First-principles data

crystal & theory & VBO (ZrO₂ relative to Te₂O₅) [eV] & CBO (ZrO₂ relative to Te₂O₅) [eV] \\
\hline
t-ZrO₂ (100)/Te₂O₅ (001) stack & r2SCAN+rVV10 with HSE06 band edges & 0.566 & 2.92 \\